LaTiIr2Al (I-4m2) | r2SCAN | N(E_F) with SOC: 0.74 per eV per atom | cohesion energy calculated with SO coupling: 5.91 eV per atom
Ir5PtAl6 (Cmmm) | r2SCAN | N(E_F) with SOC: 0.23 per eV per atom | cohesion energy calculated with SO coupling: 5.87 eV per atom
Ca2Ge2Bi (Cmmm) | r²SCAN+rVV10 | N(E_F) with SOC: 0.35 per eV per atom
YHfCu2 (P4/mmm) | r2SCAN | N(E_F) with SOC: 0.80 per eV per atom | cohesion energy calculated with SO coupling: 4.63 eV per atom
MgTa4Se8 (P63/mmc) | r2SCAN | N(E_F) with SOC: 0.23 per eV per atom
Ca6AuZn5 (Cmmm) | r2SCAN | N(E_F) with SOC: 0.61 per eV per atom
Ti2Co2Sn (R-3m) | r2SCAN | N(E_F) with SOC: 0.61 per eV per atom
SrPt2AlSn (P21/m) | r2SCAN | N(E_F) with SOC: 0.54 per eV per atom
IrAgZn6 (Pmm2) | r2SCAN | N(E_F) with SOC: 0.28 per eV per atom
BiFeIrO6 (P-31c) | r²SCAN+U | N(E_F) with SOC: 0.36 per eV per atom
A15 tungsten | r2SCAN | N(E_F) with SOC: 0.32 per eV per atom | cohesion energy calculated with SO coupling: 7.50 eV per atom [expt.: W (Im-3m): cohesive energy = 850 kJ/mol (sublimation enthalpy)]
Hf2Ta2Ir (I4/mmm) | r2SCAN | N(E_F) with SOC: 0.92 per eV per atom | cohesion energy calculated with SO coupling: 7.11 eV per atom
MnPt12In3 (P4/mmm) | r2SCAN | N(E_F) with SOC: 0.78 per eV per atom
Hf6Rh5Zn (Immm) | r2SCAN | N(E_F) with SOC: 0.76 per eV per atom | cohesion energy calculated with SO coupling: 6.09 eV per atom
NaNp2F8 (C2/m) | r2SCAN | N(E_F) with SOC: 0.73 per eV per atom
SrMgTiPt2 (I-4m2) | r2SCAN | N(E_F) with SOC: 0.73 per eV per atom
RaFe2CmO5 (P4/mmm) | r²SCAN+U | N(E_F) with SOC: 0.06 per eV per atom
CoPt6Al (P4/mmm) | r2SCAN | N(E_F) with SOC: 0.78 per eV per atom | cohesion energy calculated with SO coupling: 5.28 eV per atom
IrCuSn4 (I4/mcm) | r2SCAN | N(E_F) with SOC: 0.18 per eV per atom
HgSbP (P3m1) | r²SCAN+rVV10 | N(E_F) with SOC: 0.26 per eV per atom
AgTe2O6 (P-31m) | r2SCAN | N(E_F) with SOC: 0.16 per eV per atom
Zr2Ir3Ga9 (Cmcm) | r2SCAN | N(E_F) with SOC: 0.15 per eV per atom
Hf3Ni2Zn9 (Immm) | r2SCAN | N(E_F) with SOC: 0.40 per eV per atom | cohesion energy calculated with SO coupling: 3.15 eV per atom
Na4Sc3US8 (R-3m) | r2SCAN | N(E_F) with SOC: 0.10 per eV per atom